Computed values

DFT-r2SCAN predicts that Hf2Mn4Al3C3 [Cmcm] has a net magnetic moment of 0.00 μB per formula unit. r2SCAN+U gives CoRu2O6 [P-31m] a net magnetic moment of 3.00 μB per formula unit.